- B1 InN: PBEsol isotropically averaged linear thermal expansion coefficient (TEC) at 300 K 11.27 ppm/K, Grüneisen parameter at 300 K 2.154, isobaric heat capacity at 300 K 43.46 J/(mol K), standard entropy at 298.15 K 48.20 J/(mol K) [lab value: InN (P63mc): linear thermal expansion coefficient = 3.83 10⁻⁶/K, standard entropy = 10.4 cal/(mol K) (298.15 K); InN (wurtzite, P63mc): heat capacity = 41.2 J/(mol K) (300 K)]
- NaCl-type YS: PET-OMAD-S (machine-learned potential) isotropically averaged linear thermal expansion coefficient (TEC) at 300 K 11.74 ppm/K, Grüneisen parameter at 300 K 1.820, isobaric heat capacity at 300 K 46.44 J/(mol K), standard entropy at 298.15 K 58.64 J/(mol K)
- Ca₂LaMg (space group P4mm): r2SCAN E_above_hull 42 meV atom⁻¹, cohesive energy (E_coh) 2.47 eV per atom, N(EF) 0.81 per eV per atom, γ_band 7.64 mJ/(mol K²), volumetric mass density 2.72 g/cm³
- TiV2S4 (space group C2/m): r2SCAN E_above_hull 33 meV atom⁻¹, cohesive energy (E_coh) 5.09 eV per atom, N(EF) 0.20 per eV per atom, γ_band 3.36 mJ/(mol K²), volumetric mass density 3.86 g/cm³
- FeIr₅ (space group Cmmm): PBEsol+DMFT Sommerfeld parameter γ 24.066 mJ/(mol K²)
- CrFe₅Ni (space group R3m): PBEsol+DMFT Sommerfeld parameter γ 59.885 mJ/(mol K²)
- Na2Ag2HfTe4 (space group C2/m): r²SCAN+rVV10 E_above_hull 42 meV atom⁻¹, cohesive energy (E_coh) 3.53 eV per atom, N(EF) 0.03 per eV per atom, γ_band 0.72 mJ/(mol K²), volumetric mass density 6.49 g/cm³, spin-orbit-corrected formation energy per atom -0.710 eV per atom
- ZrIr₆Ga₅ (space group Cmmm): r2SCAN E_above_hull 50 meV atom⁻¹, cohesive energy (E_coh) 5.78 eV per atom, N(EF) 0.23 per eV per atom, γ_band 6.6 mJ/(mol K²), volumetric mass density 15.17 g/cm³, spin-orbit-corrected formation energy per atom -0.535 eV per atom
- TlInS₂ (space group R3m): PET-OMAD-S (machine-learned potential) standard entropy at 298.15 K 163.88 J/(mol K)
- MgSnPBi (space group I2₁2₁2₁): PBEsol min. optical phonon freq. at Γ (imag. as negative) 41.19 cm-1, isotropically averaged linear thermal expansion coefficient (TEC) at 300 K 2.346 ppm/K, Grüneisen parameter at 300 K 0.226, isobaric heat capacity at 300 K 93.24 J/(mol K), standard entropy at 298.15 K 154.76 J/(mol K)
- W₂Cr₃Ge (space group R3̄m): r2SCAN E_above_hull 152 meV atom⁻¹, cohesive energy (E_coh) 4.90 eV per atom, N(EF) 0.79 per eV per atom, γ_band 11.22 mJ/(mol K²), volumetric mass density 12.47 g/cm³, spin-orbit-corrected formation energy per atom 0.154 eV per atom
- Zr₅S₂ (space group C2/c): r2SCAN E_above_hull 58 meV atom⁻¹, cohesive energy (E_coh) 5.92 eV per atom, N(EF) 0.56 per eV per atom, γ_band 9.31 mJ/(mol K²), volumetric mass density 6.28 g/cm³
- Ti5Ir4Ga (space group P4/mmm): r2SCAN E_above_hull 99 meV atom⁻¹, cohesive energy (E_coh) 6.25 eV per atom, N(EF) 0.97 per eV per atom, γ_band 22.9 mJ/(mol K²), volumetric mass density 11.89 g/cm³, spin-orbit-corrected formation energy per atom -0.773 eV per atom
- amorphous 34.2Ga₂O₃–38.9GeO₂–26.8WO₃ (mol%): r²SCAN+rVV10 (remark: a learned potential made the glass; the cells have voids) S_vib(300 K) 2.44 k_B per atom, zero-point energy (ZPE) 74.8 meV atom⁻¹
- Mn₂Sb₃ (space group R3̄c): PBEsol+DMFT Sommerfeld parameter γ 61.05 mJ/(mol K²)
- Mg₈Bi (space group I4/mmm): r2SCAN E_above_hull 61 meV atom⁻¹, cohesive energy (E_coh) 1.80 eV per atom, N(EF) 0.39 per eV per atom, γ_band 8.28 mJ/(mol K²), volumetric mass density 3.18 g/cm³, spin-orbit-corrected formation energy per atom -0.019 eV per atom
- amorphous Ge14Te73Se13: r²SCAN+rVV10 (remark: a learned potential made the glass) S_vib(300 K) 5.85 k_B per atom, zero-point energy (ZPE) 19.4 meV atom⁻¹
- VNiAs (space group Pnma): r2SCAN E_above_hull 0.0 meV atom⁻¹, cohesive energy (E_coh) 4.57 eV per atom, N(EF) 0.41 per eV per atom, γ_band 2.91 mJ/(mol K²), volumetric mass density 7.72 g/cm³
- Ir₂ZrSi (space group Cmcm): r2SCAN E_above_hull 35 meV atom⁻¹, cohesive energy (E_coh) 7.16 eV per atom, N(EF) 0.56 per eV per atom, γ_band 5.24 mJ/(mol K²), volumetric mass density 13.48 g/cm³, spin-orbit-corrected formation energy per atom -0.998 eV per atom
- ScCuAu₄Zn₂ (space group R3̄m): r2SCAN E_above_hull 69 meV atom⁻¹, cohesive energy (E_coh) 3.45 eV per atom, N(EF) 0.32 per eV per atom, γ_band 5.92 mJ/(mol K²), volumetric mass density 13.13 g/cm³, spin-orbit-corrected formation energy per atom -0.389 eV per atom
- AgMg₂InTe₄ (space group I4̄2m): r²SCAN+rVV10 Cv(50 K) 90.4 J/(mol K), Cv(100 K) 144.8 J/(mol K), Cv(200 K) 181.6 J/(mol K), Cv(298 K) 190.4 J/(mol K), Cv(600 K) 197.6 J/(mol K), Cv(1000 K) 198.4 J/(mol K)
- Ti₄AlSiN₂ (space group P6̄m2): r2SCAN E_above_hull 52 meV atom⁻¹, cohesive energy (E_coh) 5.87 eV per atom, N(EF) 0.46 per eV per atom, γ_band 8.64 mJ/(mol K²), volumetric mass density 4.50 g/cm³
- PtNi₅ (space group P6̄m2), -0.75% biaxial strain in the (0001) plane: PBEsol+DMFT Sommerfeld parameter γ 148.14 mJ/(mol K²)
- low quartz (SiO₂), at 1.5 GPa: PBEsol standard entropy at 298.15 K 42.99 J/(mol K) [lab value: SiO2 (α-quartz, P3121) at ambient pressure: standard entropy = 41.5 J/(mol K) (298.15 K)]